Simulation summary

We ran r2SCAN+U on K2CuSi4O10 in P21/m and found that its net moment per formula unit is 0.00 μB.
We ran HSE06 on Bi1 Cl6 V1 in R-3 (remark: another spin order may be lower) and found that its net magnetic moment is 2.0 μB/formula unit.
When Co1 Mo1 in Pm-3m is calculated with r2SCAN (remark: not the ground state), the M_tot is 2.41 μB per formula unit.
When Fe1 Ir1 Ti2 in Fm-3m is calculated with rMS-RPBEl, the magnetic moment is 0.84 μB per formula unit.
When Cu3 S3 Sc1 in R-3 is calculated with r2SCAN, the total spin moment is 0.00 μB per formula unit.
We ran r2SCAN on Ca5 Ga2 Sb1 in I4/mcm and found that its total spin moment is 1.96 μB/formula unit.
When P1 Ru1 Ta4 in P4/mcc is calculated with PBEsol, the net moment is 0.00 μB/formula unit.
We ran r2SCAN on Ir2 O12 Y5 in C2/m and found that its net moment per formula unit is 0.00 μB.